monoclinic O11Tb2Te4 (C2/c) was studied in DFT (r2SCAN), where its dimensionless Fröhlich coupling strength for electrons equals 3.74, its e⁻ polaron binding energy equals 199 meV, its hole–LO-phonon Fröhlich coupling αh equals 4.24, its hole-polaron binding energy Eb equals 229 meV and its effective LO phonon energy ħω_LO equals 50 meV. tetragonal Ba3Cl2In2O5 (I4/mmm) was studied in DFT (r2SCAN), where its dimensionless Fröhlich coupling strength for electrons equals 2.65, its e⁻ polaron binding energy equals 95 meV, its polaron effective mass m*p (electron) equals 0.58 mₑ, its hole–LO-phonon Fröhlich coupling αh equals 4.76, its hole-polaron binding energy Eb equals 176 meV and its effective LO phonon energy ħω_LO equals 35 meV. Within DFT (r2SCAN), tetragonal As2Zn (I4_122) is found to have a dimensionless Fröhlich coupling strength for electrons of 0.256, an e⁻ polaron binding energy of 4.9 meV, a polaron effective mass m*p (electron) of 0.20 mₑ, a hole–LO-phonon Fröhlich coupling αh of 0.273, a hole-polaron binding energy Eb of 5.2 meV and a hole polaron effective mass of 0.25 mₑ. Within DFT (r2SCAN), CdZnO2 (P-4m2) is found to have a dimensionless Fröhlich coupling strength for electrons of 0.347, an e⁻ polaron binding energy of 20 meV, a hole–LO-phonon Fröhlich coupling αh of 1.11, a hole-polaron binding energy Eb of 66 meV and an effective LO phonon energy ħω_LO of 58 meV. Within DFT (r2SCAN), orthorhombic Bi3O16V4Y (C222) is found to have a dimensionless Fröhlich coupling strength for electrons of 5.83, a hole–LO-phonon Fröhlich coupling αh of 4.16, a hole-polaron binding energy Eb of 213 meV and an effective LO phonon energy ħω_LO of 49 meV. tetragonal ordered BeTe0.6Se0.4 (I-4m2) was studied in DFT (r2SCAN), where its dimensionless Fröhlich coupling strength for electrons equals 0.343, its e⁻ polaron binding energy equals 22 meV, its hole–LO-phonon Fröhlich coupling αh equals 0.345, its hole-polaron binding energy Eb equals 22 meV, its hole polaron effective mass equals 0.44 mₑ and its effective LO phonon energy ħω_LO equals 62 meV. rhombohedral CdIn4P4S (R3m) was studied in r2SCAN+rVV10 and r2SCAN, where its dimensionless Fröhlich coupling strength for electrons equals 0.166, its e⁻ polaron binding energy equals 6.6 meV, its polaron effective mass m*p (electron) equals 0.090 mₑ, its hole–LO-phonon Fröhlich coupling αh equals 0.460 and its hole-polaron binding energy Eb equals 18 meV. Within r2SCAN+rVV10 and r2SCAN, monoclinic FO3Tc (P2_1/c) is found to have a dimensionless Fröhlich coupling strength for electrons of 5.05, an e⁻ polaron binding energy of 238 meV, a polaron effective mass m*p (electron) of 17 mₑ and an effective LO phonon energy ħω_LO of 43 meV. Within DFT (r2SCAN), hexagonal As2CaO6 (P6_3/mcm) is found to have a dimensionless Fröhlich coupling strength for electrons of 1.93, an e⁻ polaron binding energy of 146 meV, a polaron effective mass m*p (electron) of 0.74 mₑ, a hole–LO-phonon Fröhlich coupling αh of 5.73 and an effective LO phonon energy ħω_LO of 74 meV. beta-O7Si2Y2 was studied in DFT (r2SCAN), where its dimensionless Fröhlich coupling strength for electrons equals 2.24, its e⁻ polaron binding energy equals 169 meV, its polaron effective mass m*p (electron) equals 0.87 mₑ and its effective LO phonon energy ħω_LO equals 73 meV. cubic perovskite GeO3Sr was studied in DFT (r2SCAN), where its dimensionless Fröhlich coupling strength for electrons equals 1.08, its e⁻ polaron binding energy equals 82 meV, its polaron effective mass m*p (electron) equals 0.22 mₑ, its hole–LO-phonon Fröhlich coupling αh equals 3.03, its hole-polaron binding energy Eb equals 236 meV and its hole polaron effective mass equals 3.3 mₑ. Within DFT (r2SCAN), tetragonal BaF11LiZr2 (I4/m) is found to have a dimensionless Fröhlich coupling strength for electrons of 30.6 and an effective LO phonon energy ħω_LO of 50 meV. Ca5(AsO4)3F (P-1) was studied in DFT (r2SCAN), where its dimensionless Fröhlich coupling strength for electrons equals 2.89, its e⁻ polaron binding energy equals 156 meV, its polaron effective mass m*p (electron) equals 0.91 mₑ and its effective LO phonon energy ħω_LO equals 52 meV. Within DFT (r2SCAN), BaSrCu2S2F2 (P4mm) is found to have a dimensionless Fröhlich coupling strength for electrons of 2.01, an e⁻ polaron binding energy of 72 meV, a polaron effective mass m*p (electron) of 0.83 mₑ, a hole–LO-phonon Fröhlich coupling αh of 3.67, a hole-polaron binding energy Eb of 135 meV and an effective LO phonon energy ħω_LO of 34 meV. tetragonal CaO9Ti4 (P4/n) was studied in DFT (r2SCAN), where its dimensionless Fröhlich coupling strength for electrons equals 2.56, its e⁻ polaron binding energy equals 211 meV, its polaron effective mass m*p (electron) equals 2.9 mₑ, its hole–LO-phonon Fröhlich coupling αh equals 4.45, its hole-polaron binding energy Eb equals 381 meV and its hole polaron effective mass equals 19 mₑ. Within DFT (r2SCAN), PtSnS (Pca21) is found to have a dimensionless Fröhlich coupling strength for electrons of 0.183, an e⁻ polaron binding energy of 4.3 meV, a polaron effective mass m*p (electron) of 0.23 mₑ and an effective LO phonon energy ħω_LO of 24 meV. monoclinic GeNiSe3 (C2/m) was studied in r2SCAN+rVV10 and r2SCAN, where its dimensionless Fröhlich coupling strength for electrons equals 0.147, its e⁻ polaron binding energy equals 4.0 meV, its polaron effective mass m*p (electron) equals 0.53 mₑ, its hole–LO-phonon Fröhlich coupling αh equals 0.203, its hole-polaron binding energy Eb equals 5.8 meV and its hole polaron effective mass equals 1.2 mₑ. monoclinic BiSbTe3 (P2/m) was studied in r2SCAN+rVV10 and r2SCAN, where its dimensionless Fröhlich coupling strength for electrons equals 0.258, its e⁻ polaron binding energy equals 3.8 meV, its polaron effective mass m*p (electron) equals 0.13 mₑ, its hole–LO-phonon Fröhlich coupling αh equals 0.264, its hole-polaron binding energy Eb equals 3.9 meV and its hole polaron effective mass equals 0.14 mₑ. Within DFT (r2SCAN), orthorhombic BaCuS3Sc (Cmcm) is found to have a dimensionless Fröhlich coupling strength for electrons of 1.55, an e⁻ polaron binding energy of 55 meV, a polaron effective mass m*p (electron) of 0.98 mₑ, a hole–LO-phonon Fröhlich coupling αh of 1.60, a hole-polaron binding energy Eb of 57 meV and a hole polaron effective mass of 1.0 mₑ. Within r2SCAN+rVV10 and r2SCAN, monoclinic BiSe2 (C2/m) is found to have a dimensionless Fröhlich coupling strength for electrons of 0.508, an e⁻ polaron binding energy of 8.1 meV, a polaron effective mass m*p (electron) of 0.18 mₑ, a hole–LO-phonon Fröhlich coupling αh of 0.791 and a hole-polaron binding energy Eb of 13 meV. Within DFT (r2SCAN), rhombohedral AlO6Y3 (R-3) is found to have a dimensionless Fröhlich coupling strength for electrons of 3.38, an e⁻ polaron binding energy of 280 meV, a polaron effective mass m*p (electron) of 3.8 mₑ, a hole–LO-phonon Fröhlich coupling αh of 3.96 and a hole-polaron binding energy Eb of 331 meV. Within DFT (r2SCAN), AgInHfS4 (Imma) is found to have a dimensionless Fröhlich coupling strength for electrons of 1.10, an e⁻ polaron binding energy of 33 meV, a polaron effective mass m*p (electron) of 0.44 mₑ, a hole–LO-phonon Fröhlich coupling αh of 1.41, a hole-polaron binding energy Eb of 41 meV and an effective LO phonon energy ħω_LO of 29 meV. wittichenite (BiCu3S3) was studied in DFT (r2SCAN), where its dimensionless Fröhlich coupling strength for electrons equals 0.686, its e⁻ polaron binding energy equals 14 meV, its polaron effective mass m*p (electron) equals 1.0 mₑ, its hole–LO-phonon Fröhlich coupling αh equals 0.788, its hole-polaron binding energy Eb equals 17 meV and its hole polaron effective mass equals 1.3 mₑ. Within DFT (r2SCAN), tetragonal BaBe2N2 (I4/mcm) is found to have a dimensionless Fröhlich coupling strength for electrons of 1.45, an e⁻ polaron binding energy of 79 meV, a polaron effective mass m*p (electron) of 0.62 mₑ and an effective LO phonon energy ħω_LO of 53 meV. Within DFT (r2SCAN), hexagonal CuDy3S7Si (P6_3) is found to have a dimensionless Fröhlich coupling strength for electrons of 1.45, an e⁻ polaron binding energy of 46 meV, a polaron effective mass m*p (electron) of 0.95 mₑ, a hole–LO-phonon Fröhlich coupling αh of 1.90, a hole-polaron binding energy Eb of 60 meV and a hole polaron effective mass of 1.7 mₑ. Within DFT (r2SCAN), cubic Ba2CaO6Se (Fm-3m) is found to have a dimensionless Fröhlich coupling strength for electrons of 2.21, an e⁻ polaron binding energy of 136 meV, a polaron effective mass m*p (electron) of 0.84 mₑ, a hole–LO-phonon Fröhlich coupling αh of 4.67, a hole-polaron binding energy Eb of 299 meV and a hole polaron effective mass of 9.2 mₑ. tetragonal Pd4Sb4Zr3 (I-42m) was studied in DFT (r2SCAN), where its dimensionless Fröhlich coupling strength for electrons equals 0.162, its e⁻ polaron binding energy equals 4.1 meV, its polaron effective mass m*p (electron) equals 0.70 mₑ and its effective LO phonon energy ħω_LO equals 26 meV. monoclinic O4ScTa (P2_1/c) was studied in DFT (r2SCAN), where its dimensionless Fröhlich coupling strength for electrons equals 2.40, its e⁻ polaron binding energy equals 193 meV, its polaron effective mass m*p (electron) equals 1.3 mₑ, its hole–LO-phonon Fröhlich coupling αh equals 4.00, its hole-polaron binding energy Eb equals 327 meV and its hole polaron effective mass equals 6.1 mₑ. Within DFT (r2SCAN), K2Ca4USi4O16 (P-1) is found to have a dimensionless Fröhlich coupling strength for electrons of 59.5, a hole–LO-phonon Fröhlich coupling αh of 6.66 and an effective LO phonon energy ħω_LO of 54 meV. Within r2SCAN+rVV10 and r2SCAN, tetragonal CuGa4InSe8 (P-42m) is found to have a dimensionless Fröhlich coupling strength for electrons of 0.309, an e⁻ polaron binding energy of 8.2 meV, a polaron effective mass m*p (electron) of 0.14 mₑ, a hole–LO-phonon Fröhlich coupling αh of 1.13, a hole-polaron binding energy Eb of 30 meV and a hole polaron effective mass of 1.8 mₑ. Within DFT (r2SCAN), triclinic Bi3O7Sb (P-1) is found to have a dimensionless Fröhlich coupling strength for electrons of 2.54, an e⁻ polaron binding energy of 128 meV, a polaron effective mass m*p (electron) of 1.3 mₑ, a hole–LO-phonon Fröhlich coupling αh of 4.44, a hole-polaron binding energy Eb of 232 meV and a hole polaron effective mass of 7.4 mₑ. tetragonal MgNi2Sb2Ti (I-42d) was studied in DFT (r2SCAN), where its dimensionless Fröhlich coupling strength for electrons equals 0.271, its e⁻ polaron binding energy equals 8.7 meV, its polaron effective mass m*p (electron) equals 1.2 mₑ, its hole–LO-phonon Fröhlich coupling αh equals 0.189, its hole-polaron binding energy Eb equals 6.1 meV and its hole polaron effective mass equals 0.72 mₑ.